PBE+D3(BJ) gives SnO2 [P6222] a unit cell volume (Z = 3) of 205.7 Å³.
r²SCAN+SOC gives La2MnCoSi6 [Amm2] a cell volume (Z = 2) of 341.6 Å³.
DFT (PBEsol) gives ZrNi2Cd3 [P6/mmm] a unit cell volume of 103.6 Å³ and a number of atoms in the cell of 6.
DFT (PBEsol) gives VCrB2 [Pm] a volume of the conventional unit cell of 33.94 Å³, a number of atoms in the cell of 4 and a volume per atom of 8.485 Å³.
PBE+D3(BJ) predicts that Sb6TeSe5 [P3m1] has a cell volume (12 atoms) of 329.4 Å³.
r2SCAN meta-GGA predicts that La4Ag2InGa [R-3m] has a unit cell volume (hexagonal axes) of 685.1 Å³ and a number of atoms in the cell of 24.
DFT-LDA predicts that Mg4ZnCd3In4 [P-43m] has a volume of the conventional unit cell (12 atoms) of 273.2 Å³.
vdW-DF3-opt1 gives CsCaLaI6 [P312] (remark: doubtful: it relaxed to a cell whose proportions differ from the given one's by over 8%) a cell volume V (9 atoms) of 440.1 Å³ and a volume per atom of 48.90 Å³.
DFT (PBEsol) predicts that Fe12Si5 [R32] has a unit-cell volume (hexagonal axes) of 570.7 Å³ and a number of atoms in the cell of 51.
r2SCAN meta-GGA predicts that BaLaCu4 [P6/mmm] has a unit cell volume (6 atoms) of 135.5 Å³.
DFT (PBEsol) predicts that V3Ni2 [Fmmm] has a unit cell volume (Z = 4) of 234.8 Å³.
DFT (PBEsol) gives Sc2AsP [R-3m] a cell volume (hexagonal axes) of 227.0 Å³, a number of atoms in the cell of 12 and a volume per atom of 18.92 Å³.
r²SCAN+rVV10 predicts that FeSeS [Pbca] has a unit cell volume (Z = 8) of 350.6 Å³ and a volume per atom of 14.61 Å³.
rMS-RPBEl predicts that MgAgBi [P4/nmm] has a volume of the unit cell of 143.0 Å³, a number of atoms in the cell of 6 and a volume per atom of 23.83 Å³.
HSE06+D3(BJ) predicts that PtNiSe4 [P2/m] has a cell volume (6 atoms) of 107.7 Å³.
r²SCAN+D3(BJ) predicts that LiF [Fm-3m] has a cell volume V (8 atoms) of 64.21 Å³.